First-principles data

Calculations on indium uranium iodide (In3UI7) in No. 1 with r²SCAN+U yield an I 5p orbital occupancy per atom of 5.2 and an I 5p-band center vs. VBM (occupied states) of -1.98 eV.
With r²SCAN, we obtain for neutral interstitial oxygen in zirconium tantalum carbide (ZrTa3C4) in No. 166 (pure-element reservoirs, 32-atom supercell) a defect formation energy of 1.35 eV.
Calculations on SrPb2O2Se in P21/m with r²SCAN yield an electron DOS mass m_de of 1.6 m_0, an electron effective density of states (Nc) at 300 K of 4.9e+19 cm^-3, an energy separation between the two lowest conduction bands of 0.07 eV, a valence-band hole effective mass of 1.1 m_0, a hole DOS effective mass of 2.8 m_0 and a valence band effective density of states N_v at 300 K of 1.2e+20 cm^-3.
Calculations on Ba2B2O5 in P21/c with r²SCAN yield a d_NN(B–O) of 1.35 Å and a d_NN(Ba–O) of 2.60 Å.